Task: estimate the DFT-r2SCAN result for BaRh2Sn (P63/mmc, #194).
Answer: interband ε2 (3 eV) 11 and interband ε2 (5 eV) 3.1

Q: What does DFT-r2SCAN give for Ca2Au2GaAl3 (Cm)?
A: The interband ε2 (0.5 eV) is 37, the interband ε2 (0.75 eV) is 29, the interband ε2 (1 eV) is 18, the interband ε2 (1.25 eV) is 18, the interband ε2 (1.5 eV) is 19 and the interband ε2 (2 eV) is 23.

Q: What does DFT-r2SCAN give for Sc3Mg2Pd3 (P63/mcm, #193)?
A: The interband ε2 (0.5 eV) is 77, the interband ε2 (0.75 eV) is 75, the interband ε2 (1 eV) is 50, the interband ε2 (1.25 eV) is 34, the interband ε2 (1.5 eV) is 24 and the interband ε2 (2 eV) is 14.

Task: estimate the DFT-r2SCAN result for HoNi4As2 (P42/mnm, #136).
Answer: interband ε2 (0.5 eV) 97, interband ε2 (0.75 eV) 56, interband ε2 (1 eV) 27, interband ε2 (1.25 eV) 24, interband ε2 (1.5 eV) 19 and interband ε2 (2 eV) 14

Task: estimate the DFT-r2SCAN result for Ba2Pd6GaSb (R-3m).
Answer: interband ε2 (0.5 eV) 24, interband ε2 (0.75 eV) 32, interband ε2 (1 eV) 40, interband ε2 (1.25 eV) 24, interband ε2 (1.5 eV) 20 and interband ε2 (2 eV) 17

Task: estimate the DFT-r2SCAN result for HfNbZn2 (P4/mmm).
Answer: interband ε2 (3 eV) 18 and interband ε2 (5 eV) 7.6

Q: What does DFT-r2SCAN give for BaPt2SbAs (P21/m, #11)?
A: The interband ε2 (3 eV) is 8.6 and the interband ε2 (5 eV) is 8.4.

Q: What does DFT-r2SCAN give for Zr2Pd3Au2 (C2/m, #12)?
A: The interband ε2 (0.5 eV) is 26, the interband ε2 (0.75 eV) is 24, the interband ε2 (1 eV) is 20, the interband ε2 (1.25 eV) is 21, the interband ε2 (1.5 eV) is 21 and the interband ε2 (2 eV) is 21.